Computed values

| Crystal | Space group | Functional | μe in the photodiode [cm²/Vs] | Hole drift mobility in the photodiode [cm²/Vs] |
|---|---|---|---|---|
| MgZn3Te4 | I-42m | AMSET (on r2SCAN's bands) | 439.7 | 59.8 |